{"compound": "Bi5InLa2(110) slab", "space_group": "#65", "system": "half a plane of Bi termination above La", "method": "r2SCAN+rVV10", "E_surf [J/m^2]": 0.67}
{"compound": "Sn2TlTe3(011) slab", "space_group": "#71", "method": "r2SCAN+rVV10", "E_surf [J/m^2]": 0.35}
{"compound": "Ta2Ba4O9(11-22) slab", "space_group": "#174", "method": "DFT (r2SCAN)", "remark": "may be polar", "E_surf [J/m^2]": 0.78}
{"compound": "Ca3MgHf3ZrO12", "space_group": "P41", "system": "(001) surface", "method": "DFT (r2SCAN)", "remark": "may be polar", "E_surf [J/m^2]": 1.58}
{"compound": "GaAgSi2P4(102) slab", "space_group": "#82", "method": "DFT (r2SCAN)", "remark": "may be polar", "E_surf [J/m^2]": 0.84}
{"compound": "Mg2Sn", "space_group": "P-62m", "system": "(30-32) surface", "method": "DFT (r2SCAN)", "E_surf [J/m^2]": 0.60}
{"compound": "Nb3GaO9(210) slab", "space_group": "#26", "method": "DFT (r2SCAN)", "E_surf [J/m^2]": 0.82}
{"compound": "CdCo2F6", "space_group": "P-31m", "system": "(10-10) surface, 4.5 Å film", "method": "LDA+U", "remark": "doubtful: it includes the strain energy of another functional's geometry", "E_surf [J/m^2]": 1.60}
{"compound": "Al2Cu4Sr3(110) slab", "space_group": "#12", "system": "8.0 Å film", "method": "HISS", "remark": "doubtful: it includes the strain energy of another functional's geometry", "E_surf [J/m^2]": 0.92}
{"compound": "SnO5S(100) slab", "space_group": "#15", "system": "O termination above O and SnOS", "method": "DFT (r2SCAN)", "E_surf [J/m^2]": 0.52}
{"compound": "Cu4Ni2Ca(101) slab", "space_group": "#139", "system": "11.3 Å film", "method": "vdW-DF-cx", "remark": "doubtful: it includes the strain energy of another functional's geometry", "E_surf [J/m^2]": 2.10}
{"compound": "ZnLaAsO(10-14) slab", "space_group": "#166", "system": "ZnO termination above LaAs", "method": "DFT (r2SCAN)", "E_surf [J/m^2]": 0.54}
{"compound": "TiCoNi4Al4", "space_group": "Cm", "system": "(010) surface, 8.1 Å film", "method": "EAM (force field)", "E_surf [J/m^2]": 1.21}
{"compound": "Pd7Ca3As4(112) slab", "space_group": "#12", "method": "DFT (r2SCAN)", "E_surf [J/m^2]": 0.92}
{"compound": "Ni3Sr4O9(11-20) slab", "space_group": "#150", "method": "DFT (r2SCAN)", "E_surf [J/m^2]": 0.95}
{"compound": "Zn2PtY3(11-20) slab", "space_group": "#164", "system": "9.8 Å film", "method": "hybrid DFT (HSE06)", "remark": "doubtful: it includes the strain energy of another functional's geometry", "E_surf [J/m^2]": 1.07}
{"compound": "ZnCoMn2(110) slab", "space_group": "#136", "method": "DFT (r2SCAN)", "E_surf [J/m^2]": 2.05}
{"compound": "Hg3SeTe2(010) slab", "space_group": "#44", "system": "20.3 Å film", "method": "vdW-DF2", "remark": "doubtful: it includes the strain energy of another functional's geometry", "E_surf [J/m^2]": 0.15}
{"compound": "Ba2La2TiNb2O12", "space_group": "R-3", "system": "(10-17) surface", "method": "DFT (r2SCAN)", "E_surf [J/m^2]": 0.82}
{"compound": "Sr12GdBi11Cu12S36", "space_group": "Pm", "system": "(111) surface", "method": "DFT (r2SCAN)", "remark": "perhaps lowered by a distortion", "E_surf [J/m^2]": 0.50}
{"compound": "Pt2Co(100) slab", "space_group": "#139", "system": "6.7 Å film", "method": "r2SCAN+rVV10", "remark": "doubtful: it includes the strain energy of another functional's geometry", "E_surf [J/m^2]": 2.52}
{"compound": "MoZr2Ge2(100) slab", "space_group": "#127", "system": "13.6 Å film", "method": "DFT (PBEsol)", "E_surf [J/m^2]": 2.43}
{"compound": "Tb16AlP15", "space_group": "Im-3m", "system": "(100) surface", "method": "DFT (PBEsol)", "E_surf [J/m^2]": 0.87}
{"compound": "ThCuCsTe3(021) slab", "space_group": "#63", "method": "r2SCAN+rVV10", "E_surf [J/m^2]": 0.44}
{"compound": "Fe4CoB3", "space_group": "I4/mcm", "system": "(001) surface", "method": "DFT (PBEsol)", "E_surf [J/m^2]": 3.17}
{"compound": "Ni4AlGe3", "space_group": "Cm", "system": "(510) surface, no spin", "method": "DFT (r2SCAN)", "E_surf [J/m^2]": 1.51}
{"compound": "Pt5Mn(010) slab", "space_group": "#65", "method": "DFT (r2SCAN)", "E_surf [J/m^2]": 1.89}
{"compound": "Zr5Sn3Si", "space_group": "P63/mcm", "system": "(11-22) surface", "method": "r2SCAN+rVV10", "E_surf [J/m^2]": 1.83}
{"compound": "Au2BaSiTe4(001) slab", "space_group": "#23", "system": "AuTe2 termination above BaSi", "method": "r2SCAN+rVV10", "E_surf [J/m^2]": 0.37}
{"compound": "RuLa2Ca(100) slab", "space_group": "#12", "system": "18.8 Å film", "method": "PET-MAD-S 1.6 (machine-learned potential)", "E_surf [J/m^2]": 0.44}
{"compound": "Ta2Ni2Mg2O9(10-11) slab", "space_group": "#165", "method": "r2SCAN+U", "E_surf [J/m^2]": 1.32}
{"compound": "NiRuSc2(110) slab", "space_group": "#225", "system": "6.7 Å film", "method": "r2SCAN+rVV10", "E_surf [J/m^2]": 2.11}